Simulation summary

[DFT (HSE06)] CrVO3 (space group R3c, #161), start: HSE06: energy gap Eg of the HSE06 starting point for one-shot GW = 3.06 eV
[DFT (HSE06)] CoFe2SiO6 (space group R3), start: HSE06: energy gap Eg of the HSE06 starting point for one-shot GW = 2.46 eV
[DFT (HSE06)] FePO4 (space group I-4), start: HSE06: energy gap Eg of the HSE06 starting point for one-shot GW = 4.45 eV